Simulation summary

crystal  symmetry  method  estimated energy difference between the Eu(II) absorption and emission maxima [eV]  estimated spectral width of the luminescence band of divalent europium at 300 K [meV]
CaF2  Fm-3m  an estimate of Eu²⁺'s light (r2SCAN+U ΔSCF and a learned potential's force constants)  0.12  145
KBa4B3N6  Im-3m  an estimate of the light of Eu²⁺ (r2SCAN+U ΔSCF and a learned potential's force constants)  0.49  283